HSE06 hybrid DFT predicts that Ag migration by the interstitial mechanism in YF3 (Pnma) (orthorhombic, charge +1) has a ΔEm ([0 1 0] direction) of 0.58 eV. HSE06 hybrid DFT predicts that Ba2LaRuO6 (#148) (remark: not the ground state; without LO-TO splitting) has a highest-frequency Γ mode without LO–TO splitting of 760 cm^-1. In experiments on WS2 (tungstenite, hexagonal, P63/mmc), the density is 7.733 g/cm³ (299 K, X-ray cell volume). HSE06+D3 gives tungsten disulphide (#187) an a-axis lattice constant of 3.143 angstrom, a unit-cell parameter c of 19.40 angstrom, a mass density of 7.443 g/cm^3, a mean nearest-neighbour distance of 2.391 angstrom, a shortest bond length from W to its first coordination sphere of 2.391 angstrom and a distance from tungsten to the furthest atom in its first coordination sphere of 2.391 angstrom. r2SCAN+rVV10 shifted to the HSE06 gap gives KYSeS (#160) a n∞ of 2.20, a high-frequency dielectric constant ε∞ of 4.85, a 589 nm refractive index of 2.32, a Δn (long-wavelength limit) of 0.102, a double refraction for 589 nm light of 0.136 and a Vd of 14. r2SCAN+rVV10 gives BaCa2P2 (10-10) (#164) (outermost layer a half-occupied layer of Ba, subsurface CaP, from the bulk band edges) a CBM depth below vacuum of 1.4 eV. r2SCAN+rVV10 predicts that Ba4MnP4 (#137) has a net magnetic moment μ of 0.3 μB per atom. r2SCAN+U+rVV10 gives CdMn2SnCl8 (#10) an electron density-of-states effective mass of 2.3 mₑ, a conduction band effective density of states Nc at 300 K of 9e+19 per cm³, a CB1–CB2 separation within the CBM spin channel of 0.19 eV, a hole mass of 1.3 mₑ, a density of states effective mass of holes of 2.4 mₑ and a Nv at 300 K of 9.3e+19 per cm³. r2SCAN meta-GGA predicts that TbMnB4 (#55) has a ⟨q_Bader⟩(Tb) of 1.64 e, a ⟨q_Bader⟩(Mn) of 0.72 e and a ⟨q_Bader⟩(B) of -0.59 e. HSE06+D3(BJ) gives H2SO4 (C2/c) a calculated smallest direct gap of 8.707 eV. PBEsol+DMFT gives Nb2Cu3 (#139) a largest local d moment surviving at long times in the paramagnet of 0.197 μB, a largest instantaneous d-electron local moment of 1.785 μB and a mass enhancement factor of 1.145. AM05 gives the neutral N interstitial in ZrRuAu2 (#123) (calculated in a cell of 32 atoms) a density of electronic states g(E) within roughly 0.4 eV on either side of the Fermi level of 0.327 states/eV per atom. SevenNet-0 (machine-learned potential) predicts that YHfNbO6 (#163) has an enthalpy of formation of -3.2 eV/atom. r2SCAN meta-GGA predicts that a random alloy of Pt0.5Pd1.5Al3 (P-3m1) has an enthalpy of formation of -0.9 eV/atom. r2SCAN meta-GGA gives Fe4AlGe (C2/m) a net magnetic moment μ of 1.7 μB per atom. r2SCAN meta-GGA predicts that Ba3Ta2O8 (#166) has a ⟨ε∞⟩ of 3.460, a n_avg (long-wavelength limit, mean over directions) of 1.860 and a birefringence Δn (ne − no) of 0.031. HSE06 hybrid DFT predicts that PbGeSe2 (#6) has a calculated band gap of 0.6 eV. r2SCAN meta-GGA predicts that Ti2Pt2Ni2InAl (#115) (ε_[001] = -0.5%, uniaxial) has a lowest q = 0 optical phonon frequency ν_opt (minus sign if imaginary) of 60.12 cm^-1. r2SCAN+SOC gives Ti2PdAu3 (#99) a density of electronic states g(E) within roughly 0.2 eV on either side of the Fermi level of 0.501 states/eV per atom. HSE06 hybrid DFT gives Sr2CeTaO6 (#14) a calculated band gap of 2.8 eV. r2SCAN meta-GGA gives RuRh2Pt9 (#123) a N(EF) including spin-orbit coupling of 1.47 per eV per atom and a cohesive energy including spin-orbit coupling of 5.25 eV/atom. SevenNet-l3i5 (machine-learned potential) predicts that Ag4Al (#71) has a bulk elastic modulus of 92 GPa. r2SCAN+U gives TiVMoO6 (#102) a mh* (ab plane) of 1.6 mₑ and a hole effective mass along [001] of 14 mₑ. r2SCAN meta-GGA gives Ag2Au8Sn (C2/m) an intensity reflection coefficient at 450 nm of 54 %, an intensity reflection coefficient at 550 nm of 74 %, an intensity reflection coefficient at 633 nm of 82 % and an intensity reflection coefficient at 650 nm of 83 %. HISS predicts that MgScCuSn (#216) (cell parameters taken from MgScPdSn) has a lowest q = 0 optical phonon frequency ν_opt (minus sign if imaginary) of 85.53 cm^-1.